Fe2CoPd [Fm-3m] by DFT (r2SCAN) → largest site-resolved magnetic moment 3.24 μ_B, μ_0M_s 1.95 T, absolute spin polarisation at the Fermi level 79 %, energy advantage of parallel spin alignment over the best alternative arrangement 145.1 meV per magnetic atom
YRuVO6 [P-1] by DFT (r2SCAN) → largest site-resolved magnetic moment 0.99 μ_B, μ_0M_s 0.01 T, absolute spin polarisation at the Fermi level 12 %
Sc5As2Se [P4/nmm] by DFT (r2SCAN) (remark: the magnetic order is undecided) → largest site-resolved magnetic moment 0.29 μ_B, μ_0M_s 0.05 T, absolute spin polarisation at the Fermi level 14 %, energy advantage of parallel spin alignment over the best alternative arrangement 0.0 meV per magnetic atom